Calculated properties

Nb₂Pd₃Pt₃ in #47; PBEsol; unit cell volume (Z = 1): 121.3 Å³
CdTe₆Zn₅ in #21; MACE-MPA-0 (machine-learned potential); unit cell volume (Z = 2): 658.5 Å³
Al₄NP₃ in #38; PET-OMAD-S (machine-learned potential); unit cell volume (16 atoms): 280.2 Å³
RbKH2 in R3m; PBEsol; unit cell volume (hexagonal axes): 284.5 Å³; number of formula units Z: 3; volume per atom: 23.71 Å³